Computed values

DFT (r2SCAN) predicts that rhombohedral BaAu₃ (R-3m) has a mean Bader atomic volume of barium of 27.1 Å3 and a mean Bader atomic volume of gold of 26.0 Å3. DFT (r2SCAN) gives hexagonal CaAlSn (P6₃/mmc) a mean Bader atomic volume of calcium of 15.2 Å3, a mean Bader atomic volume of aluminum of 17.9 Å3 and a mean Bader atomic volume of tin of 44.8 Å3. DFT (r2SCAN) predicts that monoclinic HfZrIr₂As₂ (Pm) has a mean Bader atomic volume of hafnium of 13.7 Å3, a mean Bader atomic volume of zirconium of 13.8 Å3, a mean Bader atomic volume of iridium of 22.8 Å3 and a mean Bader atomic volume of arsenic of 20.5 Å3. DFT (r2SCAN) gives orthorhombic Mn₂Al (Cmcm) a mean Bader atomic volume of manganese of 14.8 Å3 and a mean Bader atomic volume of aluminum of 12.9 Å3. r2SCAN+rVV10 predicts that monoclinic C₁₃H₁₉NO₄S (P2₁) has a mean Bader atomic volume of carbon of 7.6 Å3, a mean Bader atomic volume of hydrogen of 6.3 Å3, a mean Bader atomic volume of oxygen of 17.3 Å3, a mean Bader atomic volume of nitrogen of 10.6 Å3 and a mean Bader atomic volume of sulfur of 5.8 Å3. DFT (r2SCAN) gives orthorhombic ScV₅Ru₆ (Cmmm) a mean Bader atomic volume of scandium of 9.2 Å3, a mean Bader atomic volume of vanadium of 9.6 Å3 and a mean Bader atomic volume of ruthenium of 18.3 Å3. r2SCAN+rVV10 gives monoclinic C₁₄H₁₆N₂OS (P2₁) a mean Bader atomic volume of carbon of 10.3 Å3, a mean Bader atomic volume of hydrogen of 6.7 Å3, a mean Bader atomic volume of oxygen of 11.9 Å3, a mean Bader atomic volume of nitrogen of 15.9 Å3 and a mean Bader atomic volume of sulfur of 25.6 Å3. r2SCAN+rVV10 predicts that orthorhombic Cs₂BiSb₂ (Fmmm) has a mean Bader atomic volume of cesium of 42.8 Å3, a mean Bader atomic volume of bismuth of 50.8 Å3 and a mean Bader atomic volume of antimony of 49.7 Å3. DFT (r2SCAN) predicts that LaCdAsO (P4/nmm) has a mean Bader atomic volume of lanthanum of 20.4 Å3, a mean Bader atomic volume of cadmium of 19.5 Å3, a mean Bader atomic volume of arsenic of 29.5 Å3 and a mean Bader atomic volume of oxygen of 13.8 Å3. DFT (r2SCAN) predicts that La3Pt5Al6 (Pmmn) has a mean Bader atomic volume of lanthanum of 20.5 Å3, a mean Bader atomic volume of platinum of 31.3 Å3 and a mean Bader atomic volume of aluminum of 8.8 Å3. DFT (r2SCAN) predicts that RbNiPu2S4 (Cmcm) has a mean Bader atomic volume of rubidium of 26.1 Å3, a mean Bader atomic volume of nickel of 13.3 Å3, a mean Bader atomic volume of plutonium of 20.5 Å3 and a mean Bader atomic volume of sulfur of 28.1 Å3. r2SCAN+rVV10 predicts that monoclinic C₁₃H₁₄O₅ (P2₁) has a mean Bader atomic volume of carbon of 8.9 Å3, a mean Bader atomic volume of hydrogen of 6.6 Å3 and a mean Bader atomic volume of oxygen of 15.9 Å3.